r2SCAN+U predicts that orthorhombic Ce2NCl2F (space group Ibam) has a bulk over shear modulus of 2.18, a longitudinal sound speed of 4.51 km/s, a transverse sound speed of 2.41 km/s, a mean sound speed of 2.69 km/s, a Debye temperature of 296 K and a minimum lattice thermal conductivity of 0.71 W/(m K).
DFT-r2SCAN gives tetragonal ZrTiSnO6 (space group P42nm) a powder d of 3.06 pm/V, a largest d with pump and harmonic polarised alike of 3.64 pm/V and a Miller ratio of 0.045 pm/V.
r2SCAN+SOC gives a monoclinic americium diiodide(001) slab (space group P21/c) (7.6 Å thin film) a surface electron affinity of 3.85 eV.
HSE06 with spin–orbit coupling predicts that rhombohedral bismuth sulphide (space group R-3m) has a undoped conductivity over relaxation time (300 K) of 7.5e-06 ×10¹⁸ per Ω m s, a undoped conductivity over relaxation time (600 K) of 0.011 ×10¹⁸ per Ω m s and a undoped conductivity over relaxation time (900 K) of 0.17 ×10¹⁸ per Ω m s.